PBEsol predicts that Ba2CoNaN (P4/mmm) has a K_0 of 47 GPa.
the study of adsorption in BEEF-vdW (on RPBE's structures) predicts that the (0001) surface of RhPt2Sn4 (R-3m) has a BEEF-vdW uncertainty in the adsorption energy of OH of 0.26 eV, a BEEF-vdW uncertainty in the adsorption energy of OOH of 0.38 eV and a BEEF-vdW ensemble uncertainty in the adsorption energy difference between OH and OOH of 0.18 eV.